When CsCuBr₂Cl [I4/mmm] is calculated with r2SCAN+rVV10 shifted to the HSE06 gap, the computed absorption onset energy minus bandgap is 0.04 eV, the direct absorption edge (α = 10 μm⁻¹) is 0.43 eV and the ideal PCE at 0.5 μm absorber thickness (direct transitions only) is 8.8 %.

When CoPdO₃ [R3̄] is calculated with r2SCAN+U shifted to the HSE06 gap, the computed absorption onset energy minus bandgap is 0.01 eV, the direct absorption edge (α = 10 μm⁻¹) is 2.46 eV, the optical absorption coefficient for vertical transitions at a wavelength of 589 nm is 0.00 per μm and the ideal PCE at 0.5 μm absorber thickness (direct transitions only) is 16.6 %.

We ran r2SCAN+rVV10 shifted to the HSE06 gap on KBeInF₄ [P2₁/m] and found that its computed absorption onset energy minus bandgap is 0.01 eV, its direct absorption edge (α = 10 μm⁻¹) is 1.77 eV and its ideal PCE at 0.5 μm absorber thickness (direct transitions only) is 27.7 %.

We ran r2SCAN+U shifted to the HSE06 gap on KNaFeO₃ [C2/c] and found that its computed absorption onset energy minus bandgap is 0.05 eV, its direct absorption edge (α = 10 μm⁻¹) is 2.87 eV, its optical absorption coefficient for vertical transitions at a wavelength of 589 nm is 0.00 per μm and its ideal PCE at 0.5 μm absorber thickness (direct transitions only) is 12.6 %.

When Sm3InS6 [Pnnm] is calculated with r2SCAN shifted to the HSE06 gap (remark: 4f levels left out), the computed absorption onset energy minus bandgap is 0.58 eV, the direct absorption edge (α = 10 μm⁻¹) is 3.32 eV, the optical absorption coefficient for vertical transitions at a wavelength of 589 nm is 0.36 per μm and the ideal PCE at 0.5 μm absorber thickness (direct transitions only) is 14.1 %.

When SbS₂ [C2/m] is calculated with r2SCAN+rVV10 shifted to the HSE06 gap, the computed absorption onset energy minus bandgap is 0.38 eV, the direct absorption edge (α = 10 μm⁻¹) is 2.40 eV, the optical absorption coefficient for vertical transitions at a wavelength of 589 nm is 1.3 per μm and the ideal PCE at 0.5 μm absorber thickness (direct transitions only) is 16.1 %.

When Ba₂MgSnS₅ [Cmc2₁] is calculated with r2SCAN+rVV10 shifted to the HSE06 gap, the computed absorption onset energy minus bandgap is 0.23 eV, the direct absorption edge (α = 10 μm⁻¹) is 3.91 eV, the optical absorption coefficient for vertical transitions at a wavelength of 589 nm is 2.7 per μm and the ideal PCE at 0.5 μm absorber thickness (direct transitions only) is 25.4 %.

When β-OsP4 [P-1] is calculated with r2SCAN shifted to the HSE06 gap, the computed absorption onset energy minus bandgap is 0.30 eV, the direct absorption edge (α = 10 μm⁻¹) is 2.56 eV, the optical absorption coefficient for vertical transitions at a wavelength of 589 nm is 0.00 per μm and the ideal PCE at 0.5 μm absorber thickness (direct transitions only) is 14.3 %.

When Cs₅AgBi₂ [R3̄m] is calculated with r2SCAN shifted to the HSE06 gap + SOC, the computed absorption onset energy minus bandgap is 0.52 eV, the direct absorption edge (α = 10 μm⁻¹) is 1.63 eV, the optical absorption coefficient for vertical transitions at a wavelength of 589 nm is 26 per μm and the ideal PCE at 0.5 μm absorber thickness (direct transitions only) is 17.1 %.

We ran r2SCAN+rVV10 shifted to the HSE06 gap on Tl3I2Br [Immm] and found that its computed absorption onset energy minus bandgap is 0.09 eV, its direct absorption edge (α = 10 μm⁻¹) is 3.49 eV, its optical absorption coefficient for vertical transitions at a wavelength of 589 nm is 0.00 per μm and its ideal PCE at 0.5 μm absorber thickness (direct transitions only) is 8.9 %.

When KLa2AgS4 [Cmcm] is calculated with r2SCAN+rVV10 shifted to the HSE06 gap, the computed absorption onset energy minus bandgap is 0.37 eV, the direct absorption edge (α = 10 μm⁻¹) is 3.57 eV, the optical absorption coefficient for vertical transitions at a wavelength of 589 nm is 0.00 per μm and the ideal PCE at 0.5 μm absorber thickness (direct transitions only) is 7.0 %.

We ran r2SCAN shifted to the HSE06 gap on Mg₂ScNpN₄ [P2/m] and found that its computed absorption onset energy minus bandgap is 0.15 eV, its direct absorption edge (α = 10 μm⁻¹) is 2.41 eV, its optical absorption coefficient for vertical transitions at a wavelength of 589 nm is 0.00 per μm and its ideal PCE at 0.5 μm absorber thickness (direct transitions only) is 14.1 %.

When Li₂PdNpO₆ [R3] is calculated with r2SCAN shifted to the HSE06 gap, the computed absorption onset energy minus bandgap is 0.68 eV, the direct absorption edge (α = 10 μm⁻¹) is 3.34 eV, the optical absorption coefficient for vertical transitions at a wavelength of 589 nm is 0.00 per μm and the ideal PCE at 0.5 μm absorber thickness (direct transitions only) is 3.9 %.

When Nb₂SiTe₄ [P2₁/c] is calculated with r2SCAN+rVV10 shifted to the HSE06 gap, the computed absorption onset energy minus bandgap is 0.26 eV, the direct absorption edge (α = 10 μm⁻¹) is 1.19 eV, the optical absorption coefficient for vertical transitions at a wavelength of 589 nm is 27 per μm and the ideal PCE at 0.5 μm absorber thickness (direct transitions only) is 7.6 %.

When K₂P [R3̄m] is calculated with r2SCAN+rVV10 shifted to the HSE06 gap, the computed absorption onset energy minus bandgap is 0.19 eV, the direct absorption edge (α = 10 μm⁻¹) is 1.94 eV and the ideal PCE at 0.5 μm absorber thickness (direct transitions only) is 19.7 %.

We ran r2SCAN shifted to the HSE06 gap + SOC on PbCu₂SiS₄ [P3₂21] and found that its computed absorption onset energy minus bandgap is 0.40 eV, its direct absorption edge (α = 10 μm⁻¹) is 2.52 eV, its optical absorption coefficient for vertical transitions at a wavelength of 589 nm is 3.1 per μm and its ideal PCE at 0.5 μm absorber thickness (direct transitions only) is 20.1 %.